DFT results

MACE-MPA-0 (machine-learned potential) run on SrIrNiB2 in I-4m2 finished: unit-cell volume (10 atoms) = 155.1 Å³
PET-OMAD-S (machine-learned potential) run on trigonal ordered Si1.5Ge0.5C in P3m1 finished: unit-cell volume (12 atoms) = 155.9 Å³, volume per atom = 12.99 Å³
GGA-PBE run on Ti3VO8 in Cm finished: unit-cell volume = 290.3 Å³, number of formula units Z = 2
r²SCAN run on antifluorite Na2Se finished: unit-cell volume (12 atoms) = 312.1 Å³
r2SCAN+rVV10 run on Y2O2(SeO3) in P21/m finished: unit-cell volume = 238.2 Å³, number of formula units Z = 2
r2SCAN+U run on rhombohedral Ce3PuO8 in R-3m finished: unit-cell volume (hexagonal axes) = 480.6 Å³, number of atoms in the cell = 36
GGA-PBEsol run on tetragonal Cu3VO4 in I-42m finished: unit-cell volume = 180.1 Å³, number of formula units Z = 2
r²SCAN run on Ti2MnCo in P4/mmm finished: unit-cell volume = 52.04 Å³, number of atoms in the cell = 4
HSE run on monoclinic ordered PbSnTe1.5Se0.5 in Cm finished: unit-cell volume = 516.3 Å³, number of atoms in the cell = 16, volume per atom = 32.27 Å³
GGA-PBE run on trigonal LiMoP2O8 in P3 finished: unit-cell volume (Z = 1) = 189.9 Å³
r²SCAN run on orthorhombic ordered In0.2Ga0.4Al0.4Sb in Imm2 finished: unit-cell volume (20 atoms) = 606.1 Å³
r²SCAN run on monoclinic Ca3GaN3 in C2/m finished: unit-cell volume (28 atoms) = 413.8 Å³, volume per atom = 14.78 Å³